Calculated properties

[r2SCAN+U] Ba2BiPuO6 (C2/m): sizes of spin moments (with spin-orbit coupling, Pu) = 2.66 μB
[PBEsol+DMFT] TaNbSn intermetallic (I4mm, No. 107): largest lasting moment of a d shell in the paramagnet = 0.015 μB, largest instantaneous moment of a d shell = 1.733 μB, mass enhancement of the quasiparticles = 1.055
[DFT (r2SCAN)] HfCo4Al intermetallic (F-43m, No. 216): colour CIELAB (L*) = 78, colour CIELAB (a*) = 2, colour CIELAB (b*) = 1, colour CIELAB (C*) = 2
[DFT (r2SCAN)] BaTiO3 (barium titanium oxide) (C2/c, No. 15): formation energy = -3.29 eV/atom; vs observed: BaTiO3 (P4mm): formation enthalpy -1659.8 kJ/mol (298 K)
[DFT (r2SCAN)] La2RhSn2 intermetallic (C2/m, No. 12): unscreened plasma energy of free electrons = 2.38 eV, least unscreened plasma energy over polarisations = 1.54 eV, lowest plasmon = 12.88 eV, sunlight absorbed by an opaque piece = 50 %, daylight through a 10 nm film = 28 %, width of hyperbolic range = 0.00 eV
[r2SCAN+U] Ag3NiCl6 (R-3): plasma frequency = 0.61 eV, rms Fermi velocity = 0.99 ×10⁵ m/s, resistivity times mean free path = 140 ×10⁻¹⁶ Ω m², lowest plasma frequency = 0.50 eV, highest plasma frequency = 0.65 eV, resistivity times mean free path along best axis = 125 ×10⁻¹⁶ Ω m²
[DFT (r2SCAN)] Ca2AuAs (Fm-3m): formation energy = -1.09 eV/atom
[DFT (r2SCAN)] Rb2PbIn2O6 (rubidium lead indium oxide) (C2/m, No. 12): field gradient Vzz (In) = 7.27 ×10²¹ V/m², field gradient's asymmetry (In) = 0.09, quadrupole coupling size (In) = 136 MHz, highest NQR line (In) = 22.6 MHz